Computed values

When Ni20Al3B6 (space group Fm-3m) is calculated with r2SCAN, the S_vib(50 K) is 23 J/(mol K), the S_vib(100 K) is 136 J/(mol K), the S_vib(200 K) is 412 J/(mol K), the S_vib(298 K) is 635 J/(mol K), the S_vib(600 K) is 1093 J/(mol K) and the S_vib(1000 K) is 1450 J/(mol K).